First-principles data

At the vdW-DF-cx level, 1T-CrTe₂ shows a cell volume of 74.04 Å³ and a number of formula units Z of 1.
At the rVV10 level, 3R-MoTe₂ (space group R3m) shows a cell volume (hexagonal axes) of 239.8 Å³, a number of atoms in the cell of 9 and a volume per atom of 26.65 Å³.
At the PBEsol level, CaO₂ (space group Cmcm) shows a cell volume (Z = 4) of 166.3 Å³.
At the r²SCAN level, NaCaAs (space group F-43m) shows a cell volume of 331.6 Å³, a number of atoms in the cell of 12 and a volume per atom of 27.64 Å³.
According to r²SCAN, K₂NiP₂ (space group Cmcm) has a cell volume of 460.6 Å³ and a number of formula units Z of 4.
According to r²SCAN, chalcopyrite CdGeAs₂ has a cell volume of 404.2 Å³, a number of atoms in the cell of 16 and a volume per atom of 25.26 Å³.
According to r2SCAN+D3(BJ)-ATM, MgSc₃Ru₂ (space group P4/mmm) has a cell volume of 111.9 Å³ and a number of formula units Z of 1.
At the r²SCAN level, NaPd₃B (space group P6/mmm) shows a cell volume of 147.4 Å³ and a number of atoms in the cell of 10.
At the Stillinger-Weber (force field) level, Cd5S2SeTe2 (space group R3m) shows a cell volume (hexagonal axes, 30 atoms) of 864.8 Å³.
According to r²SCAN, MgMnRu2 (space group R-3m) has a cell volume (hexagonal axes, Z = 3) of 165.6 Å³.
According to PBE, PdFeCo₃Ni₃ (space group P4mm) has a cell volume of 93.22 Å³ and a number of formula units Z of 1.
According to LAK, TaAl₂ (space group Cmmm) has a cell volume (Z = 4) of 194.8 Å³.
According to r²SCAN, LaRu₄B₄ (space group P4₂/n) has a cell volume of 228.1 Å³, a number of formula units Z of 2 and a volume per atom of 12.67 Å³.
According to r2SCAN+rVV10, Ag₃InGa₂Se₆ (space group I-4) has a cell volume (Z = 4) of 1224 Å³.
At the r2SCAN+U+rVV10 level, Rb₂MnAuF₈ (space group C2/m) shows a cell volume (Z = 2) of 392.4 Å³.
At the r2SCAN+rVV10 level, NaCaAlTeO₆ (space group P2₁) shows a cell volume of 211.0 Å³ and a number of atoms in the cell of 20.
At the r2SCAN+rVV10 level, Gd₂Os (space group Fm-3m) shows a cell volume of 308.4 Å³ and a number of atoms in the cell of 12.
According to PBE, WO₂Cl₂ (space group Fmm2) has a cell volume (Z = 4) of 478.8 Å³ and a volume per atom of 23.94 Å³.
At the PET-OMat-S (machine-learned potential) level, Ca₆AgGa₅ (space group Cmmm) shows a cell volume of 600.0 Å³ and a number of atoms in the cell of 24.
According to r²SCAN, Zr₄NiS₈ (space group C2/m) has a cell volume of 527.1 Å³ and a number of formula units Z of 2.
According to r²SCAN, Ni6InP (space group R-3m) has a cell volume (hexagonal axes) of 278.6 Å³ and a number of formula units Z of 3.
According to HSE06+D3, CCl₃F₃Si (space group C2/m) has a cell volume (Z = 4) of 702.9 Å³.
According to r²SCAN, Ti2Ge2SbSe (space group P4/nmm) has a cell volume (Z = 2) of 215.2 Å³ and a volume per atom of 17.93 Å³.
According to LDA, CdHfN₂ (space group I4₁/amd) has a cell volume (16 atoms) of 196.5 Å³.
According to r²SCAN, KIO₃ (space group I23) has a cell volume of 710.8 Å³ and a number of atoms in the cell of 40.
At the rev-vdW-DF2 level, Al₄BP₅ (space group R3m) shows a cell volume (hexagonal axes, 30 atoms) of 571.8 Å³.
According to HSE12s, Pd₂Tl₃ (space group P-3m1) has a cell volume of 110.7 Å³ and a number of atoms in the cell of 5.
According to PET-OMat-S (machine-learned potential), K₂InBiI₆ (space group R3) has a cell volume (hexagonal axes) of 1472 Å³, a number of formula units Z of 3 and a volume per atom of 49.08 Å³.
According to r²SCAN, CaAl₂Se₂S₂ (space group Cccm) has a cell volume (28 atoms) of 664.7 Å³ and a volume per atom of 23.74 Å³.
According to WC, LiCa₂NS (space group P4/mmm) has a cell volume of 86.84 Å³ and a number of formula units Z of 1.
According to PET-OMat-S+D3(BJ) (machine-learned potential), K₂VCl₃F (space group Immm) (remark: not the ground state) has a cell volume of 331.6 Å³ and a number of formula units Z of 2.
According to HISS, Sc₄HfTiIn₆ (space group I4/mmm) has a cell volume of 517.5 Å³ and a number of formula units Z of 2.